trigonal CaY (P-3m1); r2SCAN; distance to the convex hull: 43 meV/atom; cohesive energy E_c: 3.06 eV atom⁻¹; N(E_F): 0.75 per eV per atom; γ_bare: 3.54 mJ/(mol K²); density: 2.87 g/cm3
monoclinic La5Ni2Au5 (C2/m); r2SCAN; distance to the convex hull: 43 meV/atom; cohesive energy E_c: 4.56 eV atom⁻¹; N(E_F): 0.64 per eV per atom; γ_bare: 18.2 mJ/(mol K²); density: 10.08 g/cm3; formation energy with SOC: -0.743 eV atom⁻¹
KClF6 (R-3); r2SCAN; isochoric heat capacity C_V at T = 50 K: 53.6 J/(mol K); isochoric heat capacity C_V at T = 100 K: 101.6 J/(mol K); isochoric heat capacity C_V at T = 200 K: 150.4 J/(mol K); isochoric heat capacity C_V at T = 298 K: 171.2 J/(mol K); isochoric heat capacity C_V at T = 600 K: 191.2 J/(mol K); isochoric heat capacity C_V at T = 1000 K: 196.0 J/(mol K)
Ba2Au7Bi (P-4m2); r2SCAN; distance to the convex hull: 61 meV/atom; cohesive energy E_c: 3.55 eV atom⁻¹; N(E_F): 0.29 per eV per atom; γ_bare: 6.7 mJ/(mol K²); density: 12.24 g/cm3; formation energy with SOC: -0.494 eV atom⁻¹
tetragonal TiCo2Cu (P4/mmm); PBEsol+DMFT; linear specific heat coefficient γ: 26.288 mJ/(mol K²)
trigonal praseodymium oxysulphide (Pr2O2S) (P-3m1); r2SCAN; isochoric heat capacity C_V at T = 50 K: 21.0 J/(mol K); isochoric heat capacity C_V at T = 100 K: 55.0 J/(mol K); isochoric heat capacity C_V at T = 200 K: 93.0 J/(mol K); isochoric heat capacity C_V at T = 298 K: 108.0 J/(mol K); isochoric heat capacity C_V at T = 600 K: 120.0 J/(mol K); isochoric heat capacity C_V at T = 1000 K: 123.0 J/(mol K)
trigonal YMgZn2Ga2 (P-3m1); r2SCAN; distance to the convex hull: 15 meV/atom; cohesive energy E_c: 2.86 eV atom⁻¹; N(E_F): 0.27 per eV per atom; γ_bare: 3.78 mJ/(mol K²); density: 5.77 g/cm3
cubic Li2Ca (Fd-3m); r2SCAN; distance to the convex hull: 0.0 meV/atom; cohesive energy E_c: 1.77 eV atom⁻¹; N(E_F): 0.72 per eV per atom; γ_bare: 5.07 mJ/(mol K²); density: 1.05 g/cm3
tetragonal RbOsIrP2 (I-4m2); r2SCAN; distance to the convex hull: 0.0 meV/atom; cohesive energy E_c: 5.21 eV atom⁻¹; N(E_F): 0.24 per eV per atom; γ_bare: 2.85 mJ/(mol K²); density: 8.18 g/cm3; formation energy with SOC: -0.630 eV atom⁻¹
tetragonal In3Ga2 (P4/mbm); r2SCAN; cohesive energy E_c: 2.51 eV atom⁻¹; N(E_F): 0.42 per eV per atom; γ_bare: 4.95 mJ/(mol K²); density: 6.88 g/cm3
tetragonal lanthanum nickel borocarbide (LaNi2B2C) (I4/mmm); PBEsol+DMFT; linear specific heat coefficient γ: 5.400 mJ/(mol K²)
tetragonal CaRu2BGe2 (P4/mmm); PBEsol+DMFT; linear specific heat coefficient γ: 6.000 mJ/(mol K²)